First-principles data

trigonal Sr2CdZnO2Te2 (space group P3m1, trigonal)
functional: PBEsol
cell volume V (8 atoms): 191.7 Å³
volume per atom: 23.96 Å³

orthorhombic Pt2InAs (space group Pmn21, orthorhombic)
functional: MACE-MPA-0 (machine-learned potential)
cell volume: 147.7 Å³
number of atoms in the cell: 8